First-principles data

formula & space group & method & result \\
\hline
AgIn2 & No. 194 & PBEsol & unit-cell volume 131.0 Å³; number of atoms in the cell 6 \\
Mg4SSeTe2 & No. 82 & SCAN+rVV10 & unit cell volume 453.0 Å³; number of formula units Z 2 \\